Compound  Symmetry  System  Theory  Result
rhombohedral MgMnTi2O6  R3, rhombohedral  u: 2.0, j: 0.76, double counting: following, bands: pbesol, kelvin: 600  PBEsol+DMFT at 600 K with U = 2 eV and J = 0.76 eV, paramagnetic  PM-state E_gap (DMFT) 1.75 eV; largest screened local moment along one axis from paramagnetic DMFT 4.65 μB; max. local √⟨m_z²⟩ (DMFT) 4.69 μB
hexagonal NpCl3  P63/m, hexagonal  +0.5% axial strain in the [0001] direction  HSE06 hybrid DFT  net spin moment 1.00 μB per atom